DFT results

We ran MACE-MPA-0 (machine-learned potential) on rhombohedral Au3GeSr2 (No. 166) (-1.5% isotropic strain within the (0001) plane) and found that its lowest optical phonon at the zone centre (negative if imaginary) is 24.71 cm⁻¹.
When CrAu6Ga (Fmmm) is calculated with r²SCAN, the elastic constant (C11) is 152 GPa, the elastic constant (C12) is 129 GPa, the elastic constant (C13) is 136 GPa, the elastic constant (C22) is 137 GPa, the elastic constant (C23) is 136 GPa and the elastic constant (C33) is 140 GPa.
We ran r²SCAN on monoclinic Cs2F6LaRb (No. 14) and found that its elastic constant (C46) is -1.5 GPa.
We ran r²SCAN on CaIrPdSn2 (P4/nmm) and found that its width of hyperbolic range is 0.00 eV and its mean interband ε2 from 800 to 2500 nm is 41.